r2SCAN meta-GGA predicts that TmBiO3 in R3c has a bulk modulus K of 59 GPa.